RbEuHgSe3 (Cmcm, no. 63) by r²SCAN+rVV10 -> average Bader volume of Rb 28.2 Å3, average Bader volume of Eu 18.7 Å3, average Bader volume of Hg 24.6 Å3, average Bader volume of Se 36.5 Å3
Na3Tb2TmS6 (C2/m, no. 12) by r2SCAN meta-GGA -> average Bader volume of Na 9.3 Å3, average Bader volume of Tb 15.9 Å3, average Bader volume of Tm 14.4 Å3, average Bader volume of S 32.7 Å3
Eu4Ir (I41/amd, no. 141) by r2SCAN meta-GGA -> average Bader volume of Eu 33.2 Å3, average Bader volume of Ir 40.4 Å3
Hf2AuC (Cmcm, no. 63) by r2SCAN meta-GGA -> average Bader volume of Hf 13.3 Å3, average Bader volume of Au 23.7 Å3, average Bader volume of C 13.9 Å3
Ta6Mo5Ni (Immm, no. 71) by r2SCAN meta-GGA -> average Bader volume of Ta 15.4 Å3, average Bader volume of Mo 17.6 Å3, average Bader volume of Ni 15.2 Å3
BaPd2Zn (Pmmn, no. 59) by r2SCAN meta-GGA -> average Bader volume of Ba 28.5 Å3, average Bader volume of Pd 23.9 Å3, average Bader volume of Zn 17.6 Å3
SrInAlGe2 (P3m1, no. 156) by r2SCAN meta-GGA -> average Bader volume of Sr 20.0 Å3, average Bader volume of In 23.6 Å3, average Bader volume of Al 12.5 Å3, average Bader volume of Ge 34.5 Å3
ordered Ta0.5Nb1.5S3 (P6322, no. 182) by r2SCAN meta-GGA -> average Bader volume of Ta 14.0 Å3, average Bader volume of Nb 13.4 Å3, average Bader volume of S 21.5 Å3
SrAg5In7 (Imm2, no. 44) by r2SCAN meta-GGA -> average Bader volume of Sr 20.4 Å3, average Bader volume of Ag 20.7 Å3, average Bader volume of In 23.6 Å3
NiAs-type IrSn (P63/mmc) by r2SCAN meta-GGA -> average Bader volume of Ir 21.7 Å3, average Bader volume of Sn 17.2 Å3
Sr3ZnSn3 (C2/m) by r2SCAN meta-GGA -> average Bader volume of Sr 22.0 Å3, average Bader volume of Zn 23.3 Å3, average Bader volume of Sn 43.1 Å3
C14H12Br2N8O4Pd (P-1) by r²SCAN+rVV10 -> average Bader volume of Pd 17.2 Å3, average Bader volume of C 7.4 Å3, average Bader volume of O 18.4 Å3, average Bader volume of N 12.8 Å3, average Bader volume of H 5.4 Å3, average Bader volume of Br 38.7 Å3
Li8HfO6 (R-3, no. 148) by r2SCAN meta-GGA -> average Bader volume of Li 2.9 Å3, average Bader volume of Hf 9.9 Å3, average Bader volume of O 16.4 Å3
davidlloydite (Zn3(AsO4)2·4H2O) by r2SCAN meta-GGA -> average Bader volume of Zn 10.0 Å3, average Bader volume of H 1.7 Å3, average Bader volume of As 7.5 Å3, average Bader volume of O 15.4 Å3
Li3MnV4O12 (P1, no. 1) by r²SCAN+U -> average Bader volume of Li 3.5 Å3, average Bader volume of Mn 9.6 Å3, average Bader volume of V 7.7 Å3, average Bader volume of O 16.2 Å3
U2V2O11 (P21/c) by r2SCAN meta-GGA -> average Bader volume of U 15.1 Å3, average Bader volume of V 7.8 Å3, average Bader volume of O 17.1 Å3
Mg5ZnIn4 (P4/mmm) by r2SCAN meta-GGA -> average Bader volume of Mg 7.9 Å3, average Bader volume of Zn 31.7 Å3, average Bader volume of In 36.3 Å3
Ag2AuSnS4 (I-42m, no. 121) by r2SCAN meta-GGA -> average Bader volume of Ag 21.6 Å3, average Bader volume of Au 24.9 Å3, average Bader volume of Sn 19.1 Å3, average Bader volume of S 25.5 Å3
Rb2PbPuO6 (R-3m) by r2SCAN meta-GGA -> average Bader volume of Rb 22.7 Å3, average Bader volume of Pb 16.9 Å3, average Bader volume of Pu 13.0 Å3, average Bader volume of O 14.5 Å3
Ca2Ag5Zn2 (P4/mmm, no. 123) by r2SCAN meta-GGA -> average Bader volume of Ca 14.0 Å3, average Bader volume of Ag 23.0 Å3, average Bader volume of Zn 19.2 Å3
TlInUCl6 (P-31c, no. 163) by r²SCAN+U -> average Bader volume of Tl 34.4 Å3, average Bader volume of In 32.5 Å3, average Bader volume of U 19.1 Å3, average Bader volume of Cl 35.6 Å3
Cs4SrPb3F12 (Im-3m, no. 229) by r2SCAN meta-GGA -> average Bader volume of Cs 37.8 Å3, average Bader volume of Sr 16.6 Å3, average Bader volume of Pb 20.9 Å3, average Bader volume of F 18.0 Å3
Fe3Pt (Fm-3m, no. 225) by r2SCAN meta-GGA -> average Bader volume of Fe 10.9 Å3, average Bader volume of Pt 19.3 Å3
Na2CaPd2O6 (C2/m, no. 12) by r2SCAN meta-GGA -> average Bader volume of Na 8.4 Å3, average Bader volume of Ca 10.8 Å3, average Bader volume of Pd 11.5 Å3, average Bader volume of O 14.6 Å3